Computed values

Br4 Ca1 Na1 Tl1 [Imma, orthorhombic] was studied in r2SCAN+rVV10, where its ΔE_f equals -1.73 eV/atom.